DFT results

- RbK2SeF (P4/mmm): r²SCAN+rVV10 mean Bader charge on rubidium atoms 0.79 e, mean Bader charge on potassium atoms 0.82 e, mean Bader charge on selenium atoms -1.55 e, mean Bader charge on fluorine atoms -0.87 e
- CaFeO<sub>8</sub>P<sub>2</sub>Sr (P-1, No. 2), at a temperature of 600 K: r²SCAN+U frequency at 50% cumulative lattice thermal conductivity for 100 nm grains 54 cm-1, frequency at 90% cumulative lattice thermal conductivity for 100 nm grains 231 cm-1
- FeNi7B4 (Cmm2), +4.5% shear strain between [001] and [010]: HSE06 density of states N(E) averaged over approximately E<sub>F</sub> ± 0.4 eV 0.240 states/eV per atom, spin polarization near the Fermi level -11.56 %, maximum spin magnetic moment on a single atom 3.026 μ_B
- CuGe2Sb3 (Cm): r²SCAN V/N 28 Å³/atom
- orthorhombic ZrGe<sub>2</sub> (001) with a cubic Na (100) overlayer, lattice match 3: r²SCAN+rVV10 separation work 0.930 J/m2, shortest interatomic distance across the interface 2.76 Å, ΔΦ (Na relative to ZrGe<sub>2</sub>) -1.61 eV
- saltonseaite (K3NaMnCl6) (R-3c): r²SCAN+U+rVV10 shifted to the HSE06 gap RI at 589 nm (polarization ⊥ c) 1.65, refractive index n in the crystallographic c direction at λ = 589 nm 1.66
- Ag<sub>4</sub>Hf<sub>3</sub> (I4/mmm, No. 139): r²SCAN heat of formation -0.1 eV/atom
- Na2SnZrSe4 (P2/m): AM05 heat of formation -1.1 eV/atom
- Li2CuH3 (Immm): r²SCAN net magnetic moment μ 0.0 μ_B/atom
- AgBO<sub>2</sub> (Cc, No. 9), oxygen self-interstitial: r²SCAN with HSE06 band edges (remark: further charges may be stable) unpaired electron number in the q = -1 state 1, unpaired electron number in the q = -2 state 0.00
- Ca<sub>2</sub>Pd<sub>2</sub>Sb(001) surface (C2/c, No. 15), terminated by Ca over Pd: r²SCAN vacuum work function 2.6 eV
- Ag<sub>2</sub>AlAu<sub>2</sub> (Cmc2<sub>1</sub>, No. 36): r²SCAN maximum ρλ over the transport axes 15.2 ×10⁻¹⁶ Ω m²
- CsRbPtS2 (Imm2): r²SCAN+rVV10 Cs 5p electron count per atom (filled states) 5.9, occupied Cs 5p band center relative to the valence band maximum -8.99 eV, Rb 4p electron count per atom (filled states) 6.0, occupied Rb 4p band center relative to the valence band maximum -11.80 eV, Pt 5d electron count per atom (filled states) 8.7, occupied Pt 5d band center relative to the valence band maximum -2.81 eV
- Ga<sub>3</sub>Pt<sub>2</sub>RuSc<sub>3</sub> (P-62m, No. 189): PBEsol with spin–orbit coupling plasma frequency ω<sub>p</sub> 2.7 eV, root-mean-square Fermi velocity 0.27 ×10⁶ m/s, total DOS at the Fermi level (both spins) 0.63 per eV per atom, λ<sub>ep</sub> 0.51, transport e-ph coupling strength (λ<sub>tr</sub>) 0.52, λ<sub>tr</sub>-weighted median phonon energy 14 meV
- GeSe (P63mc): r²SCAN+rVV10 heat of formation 0.0 eV/atom; vs experimental value: GeSe (Pnma): formation enthalpy -50.3 kJ/mol (298.15 K)
- chalcopyrite As<sub>2</sub>BeSi, silicon monovacancy: HSE06 (remark: further charges may be stable) trap level E<sub>t</sub> − E<sub>v</sub> (2+/1+) 0.08 eV, trap depth E<sub>c</sub> − E<sub>t</sub> (2+/1+) 1.58 eV, trap level E<sub>t</sub> − E<sub>v</sub> (1+/0) 0.50 eV, trap depth E<sub>c</sub> − E<sub>t</sub> (1+/0) 1.16 eV, trap level E<sub>t</sub> − E<sub>v</sub> (0/2-) 1.40 eV, trap depth E<sub>c</sub> − E<sub>t</sub> (0/2-) 0.26 eV
- GaH<sub>4</sub>K (Pnma, No. 62), hydrogen monovacancy, Wyckoff position 8d at (0.08, 0.02, 0.82): HSE06 (remark: further charges may be stable) trap level E<sub>t</sub> − E<sub>v</sub> (1+/0) 4.03 eV, trap depth E<sub>c</sub> − E<sub>t</sub> (1+/0) 2.21 eV, trap level E<sub>t</sub> − E<sub>v</sub> (0/1-) 4.33 eV, trap depth E<sub>c</sub> − E<sub>t</sub> (0/1-) 1.91 eV
- Bi<sub>4</sub>Sc<sub>5</sub>Te(310) surface (I4/m, No. 87), terminated by Bi4Sc5Te over Bi4Sc5Te: r²SCAN+rVV10 displacement of surface scandium atoms away from the middle of the slab -0.21 Å, displacement of surface bismuth atoms away from the middle of the slab 0.22 Å, displacement of surface tellurium atoms away from the middle of the slab 0.10 Å
- Sc6CO5 (C2/m): r²SCAN interband imaginary permittivity ε″ at 3 eV 0.93, interband imaginary permittivity ε″ at 5 eV 1.4
- Ba<sub>3</sub>Hf<sub>2</sub>LaO<sub>9</sub> (P-3m1, No. 164): r²SCAN net magnetic moment μ 0.1 μ_B/atom
- Y2CuAu (Amm2): r²SCAN energy width ΔE of the hyperbolic window 0.00 eV, average interband contribution to Im(ε) in the 800–2500 nm range 41
- FeMn<sub>4</sub>Ni<sub>4</sub>Pt (P4/m, No. 83): HSE06 (remark: doubtful: it relaxed to a cell whose proportions differ from the given one's by over 8%) heat of formation -0.4 eV/atom
- OY (R-3m, No. 166): r²SCAN lattice vibrational free energy at 50 K 50 meV/atom, lattice vibrational free energy at 100 K 47 meV/atom, lattice vibrational free energy at 200 K 35 meV/atom, lattice vibrational free energy at 298 K 14 meV/atom, lattice vibrational free energy at 600 K -89 meV/atom, lattice vibrational free energy at 1000 K -284 meV/atom
- Al<sub>3</sub>PdZr<sub>2</sub> (R-3m, No. 166): HSE12s density of states N(E) averaged over approximately E<sub>F</sub> ± 0.2 eV 0.646 states/eV per atom
- hexagonal Er3CuGeS7 (P6_3): r²SCAN rigidity modulus 33.9 GPa, elastic modulus 87.2 GPa, ν 0.29, ρ 5.96 g/cm^3, bulk modulus of elasticity 64.4 GPa, universal anisotropy index A^U 1.3; vs experimental value: density 6.0248 g/cm³ (hexagonal, calculated from X-ray cell)
- O<sub>15</sub>Rh<sub>5</sub>Sr<sub>6</sub> (R32, No. 155): r²SCAN largest site-resolved magnetic moment 0.49 μ_B, J<sub>s</sub> 0.00 T, energy gain of the FM state over the most stable alternative spin configuration -9 meV per magnetic atom
- tialite (Al<sub>2</sub>O<sub>5</sub>Ti), tin dopant on a titanium site, 1 out of 6: OFR2 (remark: doubtful: it includes the strain energy of another functional's geometry) energy of substitution 5.0 eV
- Cl<sub>6</sub>Fr<sub>2</sub>In<sub>3</sub>Tl (Amm2, No. 38): optB88-vdW m<sub>e</sub>* 0.61 mₑ
- FH<sub>4</sub>Li<sub>5</sub> (R-3m, No. 166): r²SCAN+D3(BJ) wavenumber of the lowest-lying optical phonon at the Brillouin zone centre (negative if imaginary) 147.7 cm-1, mean high-frequency relative permittivity 3.327, n<sub>∞</sub> (orientational average) 1.824, n<sub>e</sub> − n<sub>o</sub> -0.070
- pyrochlore La<sub>2</sub>O<sub>7</sub>Ti<sub>2</sub> (Fd-3m, No. 227): DD-r²SCANH with spin-orbit coupling bandgap difference (lowest direct − fundamental, DD-r2SCANH) 0.00 eV
- Ta2Co2GeSi (P21/m): r²SCAN net magnetic moment μ 0.0 μ_B/atom
- Fm-3m NiSi2(111) on Pnnm RuSb2(010): r²SCAN+rVV10 (remark: this method failed a lab check: work of separation) separation work 1.57 J/m2